{"formula": "Nb5Mo4Ru", "sg": "P4/mmm", "xc": "r2SCAN meta-GGA", "400–700 nm absorption cross section per volume of a sphere in water in the small-particle limit [μm²/μm³]": 11, "700–1350 nm absorption cross section per volume of a sphere in water in the small-particle limit [μm²/μm³]": 3.5}
{"formula": "Ba3Ru2TaO9 (barium ruthenium tantalum oxide)", "sg": "P63/mmc", "xc": "r2SCAN meta-GGA", "mean Ru spin moment together with the spin it induces in its surroundings [μB]": 0.50}